r2SCAN+U predicts that a neutral O vacancy in Li2MnSc2O5 in C2/m (O-rich) has an energy of formation of 6.57 eV.
SevenNet-0 (machine-learned potential) gives the neutral Ga vacancy (VGa) (site 2 of 2) in trigonal In5Ga2AlN8 in P3m1, trigonal (48-atom cell, from the pure elements) an energy of formation of 6.17 eV.
r2SCAN+SOC gives the neutral Si vacancy (VSi) in trigonal SrMgPt2Si2 in P-3m1, trigonal (54-atom cell, from the pure elements) (remark: doubtful: it includes the strain energy of another functional's geometry) an energy of formation of 1.56 eV.
rVV10 predicts that a neutral Si-on-Ge antisite defect (SiGe) (site 2 of 2) in hexagonal Ge3SiC4 in P-6m2, hexagonal (32-atom cell, from the pure elements) has an energy of formation of -1.22 eV.
r2SCAN+rVV10 predicts that neutral H in an interstitial position (H_i) in orthorhombic FeSO4 (iron(II) sulfate) in Pnma, orthorhombic (48-atom cell, from the pure elements) (remark: doubtful: it includes the strain energy of another functional's geometry) has an energy of formation of 1.93 eV.
r2SCAN predicts that the neutral N vacancy (VN) in tetragonal MgZrN2 in I41/amd, tetragonal (N-rich) has an energy of formation of 3.27 eV.
mBEEF gives a neutral N vacancy (site 1 of 7) in Y2Sc4InN7 in Imm2 (28-atom cell, from the pure elements) (remark: doubtful: it includes the strain energy of another functional's geometry) an energy of formation of 2.69 eV.
MACE-MPA-0 (machine-learned potential) gives the neutral Pd vacancy (VPd) in hexagonal PdZn5 in P-62m, hexagonal (36-atom cell, Pd-rich) an energy of formation of 1.71 eV.
MACE-MPA-0 (machine-learned potential) gives the neutral N vacancy (VN) (site 1 of 5) in monoclinic In3Al3N5P in Cm, monoclinic (36-atom cell, from the pure elements) an energy of formation of 2.22 eV.
r2SCAN predicts that a neutral Mo-on-Al antisite defect (MoAl) in trigonal Sr3Al2MoO9 in P-3m1, trigonal (45-atom cell, from the pure elements) has an energy of formation of 3.05 eV.
r2SCAN gives the neutral Ca vacancy (VCa) in tetragonal CaCu2Si2 in I4/mmm, tetragonal (Ca-rich) an energy of formation of 3.93 eV.
r2SCAN predicts that the neutral Zr vacancy (VZr) in rhombohedral Sr7Zr(BO3)6 in R-3, rhombohedral (Zr-rich) has an energy of formation of 15.10 eV.